First-principles data

A (010)-oriented surface of monoclinic potassium neodymium tungstate (KNdW2O8) (space group C2/m, #12) (Nd termination above 2 O and W) was studied in r2SCAN, where its outer atoms move out from slab middle (Nd) equals -0.54 Å.
Within r2SCAN, a (110)-oriented surface of cubic Al2NNb3 (space group P4_132, #213) (2 Nb termination above 2 Al) is found to have an outer atoms move out from slab middle (Nb) of -0.20 Å.
Within r2SCAN, a (20-1)-oriented surface of monoclinic FNbO3Zn (space group C2/m, #12) (F termination above Zn and 2 O) is found to have an outer atoms move out from slab middle (F) of 0.00 Å.
The (001) surface of ErNiSn (space group Pnma) (ending in Er over NiSn) was studied in r2SCAN, where its outer atoms move out from slab middle (Er) equals -0.33 Å.
Within r2SCAN, a (201)-oriented surface of tetragonal B2MnW2 (space group P4/mbm, #127) (B termination above W) is found to have an outer atoms move out from slab middle (B) of -0.07 Å.
A (21-34)-oriented surface of rhombohedral La6O12Ta (space group R-3, #148) (2 O termination above La6TaO8) was studied in r2SCAN, where its outer atoms move out from slab middle (O) equals -0.19 Å.
The (100) surface of paramontroseite VO2 (space group Pnma) (ending in O over V) was studied in r2SCAN, where its outer atoms move out from slab middle (O) equals -0.04 Å.
The (001) surface of B2AsP (space group P-4m2) (ending in half a plane of As over B) was studied in r2SCAN, where its outer atoms move out from slab middle (As) equals 0.28 Å.
Within r2SCAN, the (100) surface of Be2PN3 (space group Cmc21) (ending in Be over N) is found to have an outer atoms move out from slab middle (Be) of -0.23 Å.
A (10-10)-oriented surface of hexagonal KMo3Te3 (space group P6_3/m, #176) (Te termination above K, Te and Mo) was studied in r2SCAN+rVV10, where its outer atoms move out from slab middle (Te) equals 0.01 Å.
The (111) surface of pyrite-type RhSe2 (space group Pa-3) (ending in 3 Se over Se) was studied in r2SCAN, where its outer atoms move out from slab middle (Se) equals -0.24 Å.
A (110)-oriented surface of orthorhombic P3PrSi (space group Pna2_1, #33) (half a plane of P termination above SiP, Pr, Pr, P, SiP (out of SiP2) and P) was studied in r2SCAN, where its outer atoms move out from slab middle (P) equals 0.31 Å.
A (010)-oriented surface of orthorhombic O9SrV3 (space group C222_1, #20) (2 O termination above 2 V) was studied in r2SCAN, where its outer atoms move out from slab middle (O) equals -0.05 Å.
Within r2SCAN, the (110) surface of ZnAl2S4 (space group I-4) (ending in half a plane of AlS2 over ZnAlS2) is found to have an outer atoms move out from slab middle (Al) of -0.34 Å.